Q: What does r2SCAN give for Ir₃Au₂Te₉ (space group No. 63)?
A: The net magnetic moment is 0.00 μB/formula unit.

Task: estimate the PW91 result for V₄Mn₃PbO₁₂ (space group No. 204) (remark: another spin order may be lower).
Answer: net magnetic moment 18.99 μB/formula unit

Task: estimate the r²SCAN+rVV10 result for CeLiNS (space group No. 129).
Answer: net magnetic moment 0.00 μB/formula unit

Task: estimate the PBEsol result for Ni₄BaO₇ (space group No. 176) (remark: another spin order may be lower).
Answer: net magnetic moment 3.86 μB/formula unit

Task: estimate the r2SCAN result for AlPtSc (space group No. 62).
Answer: net magnetic moment 0.00 μB/formula unit

Task: estimate the HSE06 result for Bi₄AlGe₄O₁₈As (space group No. 2).
Answer: net magnetic moment 0.00 μB/formula unit

Task: estimate the BLYP result for C14 Mn₂Nb (remark: in its own antiferromagnetic order).
Answer: net magnetic moment 0.00 μB/formula unit

Q: What does r²SCAN-L give for MoTlCl6 (space group Fm-3m) (remark: another spin order may be lower)?
A: The net magnetic moment is 1.00 μB/formula unit.

Q: What does optB86b-vdW give for MgLa₂N₂ (space group No. 139)?
A: The net magnetic moment is 0.00 μB/formula unit.

Q: What does r2SCAN give for SnRb₈O₆ (space group No. 185)?
A: The net magnetic moment is 0.00 μB/formula unit.

Task: estimate the r2SCAN result for Hf₃ScN₄Te₂ (space group No. 164).
Answer: net magnetic moment 0.00 μB/formula unit

Task: estimate the r2SCAN result for Mn3N (space group P4/nmm).
Answer: net magnetic moment 0.00 μB/formula unit